Simulation summary

Crystal	Symmetry	Case	Method	Remark	Result	measured
MnPt5Ag2	I4/mmm	-	r²SCAN	-	R(450 nm) 63 %; R(550 nm) 62 %; R(633 nm) 66 %; R(650 nm) 67 %	-
SrLaGaO4	Cmcm	-	r²SCAN	-	hull distance 7 meV per atom; cohesive energy E_c 5.83 eV per atom; density 6.41 g/cm^3	SrLaGaO4 (K2NiF4 type, I4/mmm): density = 6.388 g/cm³
Sr2AgN	R-3m	-	r²SCAN+rVV10 shifted to the HSE06 gap	-	theoretical absorption onset relative to the band gap 0.65 eV; direct absorption edge (α = 10 μm⁻¹) 1.12 eV; photovoltaic efficiency limit of a 0.5 μm film from direct optical transitions 3.2 %	-
Rh2FeGa	Fm-3m	-	r²SCAN	-	Rh 4d contribution to N(E_F) in states per eV per Rh atom 1.04; Fe 3d contribution to N(E_F) in states per eV per Fe atom 1.51; Ga 4s contribution to N(E_F) in states per eV per Ga atom 0.015; Ga 4p contribution to N(E_F) in states per eV per Ga atom 0.19	-
Si5C3	P-4m2	at a pressure of 1.5 GPa	vdW-DF-C09	-	volume 12.1 Å³ per atom	-
BaNiTeO6	P312	at 300 K	r²SCAN+U	-	κ_lat 9.0 W/m-K; lattice thermal conductivity without isotope scattering 9.2 W/m-K; lattice contribution to the thermal conductivity with 100 nm grains 6.4 W/m-K; lattice thermal diffusivity 4.3 mm²/s; constant-volume heat capacity 2.11 MJ/(m³ K); heat-capacity-weighted mean anharmonic linewidth relative to frequency (%) 0.77	-
Ti4SiN3	R-3m	-	r²SCAN with the coupling to phonons	-	γ (r2SCAN) 11.72 mJ/(mol K²)	-
amorphous ZnSnO3	-	interstitial O, mean over sites, Fermi level at the valence band's top, against O2 molecules	r²SCAN	the same calculation in HSE06 failed its lab check; a learned potential made the glass	defect formation energy E_f in the +1 charge state 0.76 eV; defect formation energy E_f in the 0 charge state 0.96 eV; defect formation energy E_f in the -1 charge state 2.09 eV; defect formation energy E_f in the -2 charge state 2.79 eV	-
Na3La2PuS6	C2/m	-	r²SCAN+rVV10	-	hull distance 2 meV per atom; cohesive energy E_c 4.89 eV per atom; density 4.41 g/cm^3; spin-orbit-corrected formation energy per atom -2.052 eV per atom	-
alpha-Al2O3	-	N_O-Zn_Al	PBE0	-	pair binding energy ((N_O–Zn_Al)^{2+} formed from N_O^{2+} + Zn_Al^{0}, positive means attraction) 2.17 eV; pair binding energy ((N_O–Zn_Al)^{0} formed from N_O^{1+} + Zn_Al^{1-}, positive means attraction) 0.97 eV; pair binding energy ((N_O–Zn_Al)^{1-} formed from N_O^{0} + Zn_Al^{1-}, positive means attraction) 0.19 eV; pair binding energy ((N_O–Zn_Al)^{2-} formed from N_O^{1-} + Zn_Al^{1-}, positive means attraction) -0.65 eV	-
Fe3Ni3Al2	Pmmm	-	r²SCAN	-	ΔE_f -0.30 eV per atom	-
Na2Sm2Ti3O10	I4/mmm	-	HSE	4f levels left out	theoretical band-gap energy 3.68 eV	-
PdCu5Al2	Pbam	-	r²SCAN	-	interband part of Im ε(ω) at a photon energy of 0.5 eV 77; interband part of Im ε(ω) at a photon energy of 0.75 eV 32; interband part of Im ε(ω) at a photon energy of 1 eV 16; interband part of Im ε(ω) at a photon energy of 1.25 eV 8.5; interband part of Im ε(ω) at a photon energy of 1.5 eV 5.7; interband part of Im ε(ω) at a photon energy of 2 eV 5.8	-
Pd2PtHg2O8	C2/m	-	WC	-	theoretical E_g (direct) 0.974 eV	-
HfZrTiPd4As4	Pm	-	r²SCAN	-	Fermi-level density of states 0.14 per eV per atom	-
FeCo4Sn5	P4/mmm	-	GGA-PBEsol	-	density 9.810 g/cm^3; average nearest-neighbor distance 2.678 Å; lattice parameter a 3.114 Å; cell parameter along the c axis 15.45 Å; mean distance between the tin site and the 8 closest atoms 2.690 Å	-
Ba4PbTeBr2	P2/m	-	r²SCAN+rVV10	-	number of electrons in occupied 5s states per Te atom 1.9; tellurium 5s band centre (filled states only, Fermi level at zero) -11.42 eV; number of electrons in occupied 5p states per Te atom 5.4; tellurium 5p band centre (filled states only, Fermi level at zero) -3.15 eV; number of electrons in occupied 4p states per Br atom 5.8; bromine 4p band centre (filled states only, Fermi level at zero) -5.54 eV	-
Sc2MoB6	P6/mmm	-	r²SCAN	-	plasma frequency 3.63 eV; r.m.s. Fermi speed 6.10 ×10⁵ m/s; product of resistivity and mean free path 23.9 ×10⁻¹⁶ Ω m²; ω_p,min 3.43 eV; Drude plasma energy (maximum over directions) 3.73 eV; ρ × λ (best axis) 23.6 ×10⁻¹⁶ Ω m²	-
Zr2FePtBi2	I-42d	-	r²SCAN	-	electron Fröhlich coupling constant 0.218; electron polaron stabilization energy 6.2 meV; polaron effective mass m*_p (electron) 0.32 m0; average LO phonon energy 28 meV	-
Lu4N2O3	C2/m	-	r²SCAN	-	average distance d_avg from Lu to the 3 nearest atoms 2.192 Å	-
RuPtCoNi5	P4/mmm	-	PBEsol+DMFT	-	theoretical band-gap energy 0.00 eV	-
MoRh6Ir2	C2/m	-	r²SCAN	-	shear modulus G 175 GPa; Young's modulus 440 GPa; Poisson's ratio (μ) 0.26; density 14.5 g/cm^3; incompressibility K 304 GPa; A_U 0.32	-
HfZrCuIn	P4mm	-	r²SCAN	-	number of electrons in occupied 5d states per Hf atom 3.2; hafnium 5d band centre (filled states only, Fermi level at zero) -2.00 eV; number of electrons in occupied 4d states per Zr atom 3.2; zirconium 4d band centre (filled states only, Fermi level at zero) -1.73 eV; number of electrons in occupied 3d states per Cu atom 9.6; copper 3d band centre (filled states only, Fermi level at zero) -3.48 eV	-
C18H16	P2_1/c	-	r²SCAN+rVV10	-	m*_h,b 5.0 m0; hole effective mass at 29° from the c* axis 6.3 m0; hole mass 6° off [10−1] 20 m0	-
In4AsSb3	Pmm2	(001) in-plane biaxial strain of -2%	GGA-PBEsol	without LO-TO splitting	highest Γ-point phonon frequency 207 cm⁻¹	-
Au5Zn2In	Cmmm	-	r²SCAN	-	D(E_F) with spin-orbit interaction 0.22 per eV per atom	-
CaGdTiTaO7(112) surface	Imma	-	r²SCAN	-	surface energy γ 1.45 J/m2	-
Ce2(CN2)NCl	Cmmm	at T = 300 K	r²SCAN	-	a-axis lattice thermal conductivity 2.1 W/m-K; LTC along the b-axis 2.3 W/m-K; lattice thermal conductivity κ_l in the c direction 5.0 W/m-K	-
K3GdTe2O9	P6_3/mmc	-	r²SCAN	-	hull distance 0.0 meV per atom; cohesive energy E_c 4.39 eV per atom; density 4.91 g/cm^3; spin-orbit-corrected formation energy per atom -1.935 eV per atom	-
InGeSbSe glass (atomic ratio In:Ge:Sb:Se = 5:9:23:63)	-	-	r²SCAN with HSE06's shift	a learned potential made the glass; this method failed a lab check: Tauc gap, between like materials	theoretical Tauc gap energy E_T 1.557 eV	-
LaPd2	P6/mmm	-	r²SCAN	-	interband ε_2 averaged over 800–2500 nm 16	-
K3MgP	P4/nmm	-	r²SCAN	the magnetic order is undecided	magnetic moment per atom 0.03 μB/atom	-